DFT results

Al<sub>4</sub>YLa [F-43m] was studied in DFT-r2SCAN, where its average formation energy E<sub>f</sub> for a vacancy set equals 1.43 eV. Within DFT-r2SCAN, ZnLuGe<sub>2</sub> [P4/mmm] is found to have an average formation energy E<sub>f</sub> for a vacancy set of 0.46 eV. CrB-type scandium monosilicide [Cmcm] was studied in DFT-r2SCAN, where its average formation energy E<sub>f</sub> for a vacancy set equals 2.13 eV. Ni<sub>4</sub>Hf<sub>3</sub>Si<sub>4</sub> [Immm] was studied in DFT-r2SCAN, where its average formation energy E<sub>f</sub> for a vacancy set equals 2.05 eV.